NiAlPb (space group F-43m, no. 216); MACE-MPA-0 (machine-learned potential); average volume per atom 19.2 Å^3/atom